First-principles data

Calculations on Sr$_{3}$Ga$_{3}$SbSi$_{2}$O$_{14}$ (P321) with HSE06 hybrid DFT yield a calculated band gap of 5.51 eV.
Calculations on stannite Cu$_{2}$CdSiTe$_{4}$(102) (I$\bar{4}$2m) with r2SCAN+rVV10 yield a surface energy of 0.51 J/m².
With r2SCAN + SOC, we obtain for CuAsS2 (Pnma) (remark: The undoped crystal's own electrons and holes change the coefficient by 10 μV/K or more up to 10¹⁹ per cm³ at 600 K and up to 10²⁰ at 900 K, and the second set's often at heavier doping and lower temperature too. Those values, of which some even have their sign reversed, hang on the gap, and on giving electrons and holes the same relaxation time. r2SCAN usually makes a gap too narrow) a undoped conductivity over relaxation time (300 K) of 0.00060 ×10¹⁸ per Ω m s, a undoped conductivity over relaxation time (600 K) of 0.16 ×10¹⁸ per Ω m s and a undoped conductivity over relaxation time (900 K) of 1.2 ×10¹⁸ per Ω m s.
With r2SCAN meta-GGA, we obtain for Ho$_{2}$Mo$_{2}$C$_{3}$ (C2/m) a field gradient Vzz (Mo) of -8.62 ×10²¹ V/m², a field gradient's asymmetry (Mo) of 0.18, a quadrupole coupling size (Mo) of 4.59 MHz and a highest NQR line (Mo) of 1.37 MHz.
With r2SCAN+rVV10, we obtain for Rb2InI3 (C2/m) an electrons per atom (filled shells, Rb 4p) of 6.0, a band centre from the valence band top (filled shells, Rb 4p) of -10.36 eV, an electrons per atom (filled shells, In 5s) of 2.0, a band centre from the valence band top (filled shells, In 5s) of -2.45 eV, an electrons per atom (filled shells, In 5p) of 0.9 and an electrons per atom (filled shells, I 5p) of 5.6.
With r2SCAN meta-GGA, we obtain for Pd$_{3}$InAl$_{2}$ (P4/mmm) a resistivity times mean free path along worst axis of 18.3 ×10⁻¹⁶ Ω m².
Calculations on KDy(CO$_{3}$)$_{2}$ (C2/c) with r2SCAN meta-GGA (remark: 4f levels left out) yield a calculated band gap of 4.96 eV.
With r2SCAN meta-GGA, we obtain for Sc$_{5}$Ni$_{4}$Ga (P4/mmm) a bulk modulus of 109 GPa.
With HSE06 + SOC, we obtain for CaYCuTe$_{2}$Se (Cmcm) a undoped Seebeck coefficient with scattering by density of states (600 K) of 223 μV/K.
Calculations on conduction electrons in cadmium hexafluorozirconate (CdZrF$_{6}$) (Fm$\bar{3}$m) with r2SCAN + SOC yield a highest power factor over relaxation time (300 K) of 3.4 ×10¹⁰ W/(m K² s), a highest power factor over relaxation time (600 K) of 9.3 ×10¹⁰ W/(m K² s) and a highest power factor over relaxation time (900 K) of 16 ×10¹⁰ W/(m K² s).
With r2SCAN meta-GGA, we obtain for VNi12Ge3 (P4/mmm) an electrons per atom (filled shells, V 3d) of 3.9, a band centre from the Fermi level (filled shells, V 3d) of -3.14 eV, an electrons per atom (filled shells, Ni 3d) of 8.9, a band centre from the Fermi level (filled shells, Ni 3d) of -2.28 eV, an electrons per atom (filled shells, Ge 4s) of 1.5 and a band centre from the Fermi level (filled shells, Ge 4s) of -10.06 eV.
With r2SCAN + SOC, we obtain for NiPd$_{5}$Se (P4/mmm) an orbital moments (spins along b, Ni) of 0.085 μB and an orbital moments (spins along c, Ni) of 0.082 μB.
With r2SCAN meta-GGA, we obtain for the TiGe$_{2}$(010)/Ge(001) contact (remark: an idealized interface; this method failed its lab check) an electron barrier of 0.32 eV and a hole barrier of 0.03 eV.
Calculations on Sc4In3N7 (I4/mmm) (at 3 GPa) with r2SCAN meta-GGA yield a volume of 11.8 Å³ per atom.
With r2SCAN+rVV10, we obtain for Ba$_{3}$B$_{2}$S$_{6}$ (C2/c) a shear modulus of 19.8 GPa, a Young's modulus of 50.3 GPa, a Poisson ratio of 0.27, a density of 3.60 g/cm³, a hydrostatic bulk modulus of 36.5 GPa and a universal anisotropy index of 0.10.
With r2SCAN meta-GGA, we obtain for Ba$_{2}$MgNbO$_{6}$ (Fm$\bar{3}$m) a density of 5.88 g/cm³, an energy above competing phases of 81 meV/atom, a cohesive energy of 5.87 eV/atom and a states at Fermi level of 0.46 per eV per atom.